Formula; Space group; Functional; Remark; Result
CaCoH3; Pm-3m; DFT (r2SCAN); -; total spin moment 0.00 μB/formula unit
RuAlCl6; R-3m; sX-LDA; not the ground state; net magnetic moment 0.00 μB/formula unit
L12 NiPt3; -; DFT (PBEsol); -; total spin moment per formula unit 0.00 μB
Hf2NiAl8; P4/mmm; DFT (r2SCAN); -; magnetic moment 0.00 μB/formula unit
F5FrMnTl; Pmmm; Hartree-Fock; -; total spin moment 0.00 μB per formula unit
GeTaN3; I-4m2; DFT (r2SCAN); the magnetic order is undecided; magnetic moment per formula unit 0.19 μB
AsCu3O4; Pmn21; r2SCAN+U; -; magnetic moment 0.00 μB per formula unit
platinum dibismuthide; Fm-3m; r2SCAN+rVV10; -; total magnetization per formula unit 0.00 μ_B
PS3Y3; Pm-3m; DFT (r2SCAN); -; net moment per formula unit 0.00 μB
CePt2Zn3; P6/mmm; PBEsol+SOC; -; net moment 0.30 μB/formula unit
HfPbS3; Pnma; HSE06+D3; -; net moment 0.00 μB/formula unit
Co2CrO6; P-31m; DFT (r2SCAN); the magnetic order is undecided; total magnetization per formula unit 0.00 μ_B
chromium diselenide; Pa-3; LDA+SOC; another spin order may be lower; total spin moment per formula unit 2.13 μB
magnesium chromate; Pnma; DFT (r2SCAN); -; total spin moment per formula unit 0.00 μB
N6Ta2Y3; I4/mmm; DFT (r2SCAN); -; total magnetization per formula unit 0.00 μ_B
C3Mn5Mo; Cm; DFT (PBEsol); -; total spin moment per formula unit 7.60 μB
Mn2Mo3O8; P63mc; revPBE+D3; D3 may have made this false; total magnetic moment 0.00 μB/formula unit
tetrataenite (FeNi); -; r2SCAN-L; -; total magnetic moment 3.30 μB per formula unit
V3BN; Cmcm; DFT (r2SCAN); -; net moment 0.00 μB/formula unit
1T-vanadium ditelluride; P-3m1; r2SCAN+D3(BJ); other calculations of this phase find no net moment; total spin moment 1.27 μB/formula unit
AsIn3S4Zn; P1; r2SCAN+rVV10; -; total spin moment 0.00 μB per formula unit
CCrN2Nb2; Immm; DFT (r2SCAN); -; total spin moment per formula unit 0.00 μB
SrAl2P2; P63/mmc; DFT (r2SCAN); -; net moment 0.00 μB/formula unit
CrF2O3Re; P21/m; PBE+U; another spin order may be lower; total magnetic moment per formula unit 3.00 μB
Ag2AuGa6Li3O12; C2/m; DFT (r2SCAN); -; total spin moment per formula unit 0.00 μB
MgO4TiV; Imma; r2SCAN+U; -; total spin moment 3.00 μB per formula unit
Mn3Ni4Pd; Pmm2; DFT (r2SCAN); not the ground state; total magnetic moment 14.72 μB per formula unit
Fe5Ni6Ga; P-3m1; DFT (r2SCAN); -; magnetic moment 18.15 μB per formula unit
NaHoCl4; P-1; r2SCAN+rVV10; 4f moments left out; net moment 0.00 μB/formula unit
ZnMoF6; R-3; DFT (LDA); -; net magnetic moment 2.0 μB/formula unit
AlGeNi; F-43m; DFT (PBE); -; net moment per formula unit 0.00 μB
CaCuFe2O5; P21/m; DFT (r2SCAN); -; net magnetic moment 0.00 μB per formula unit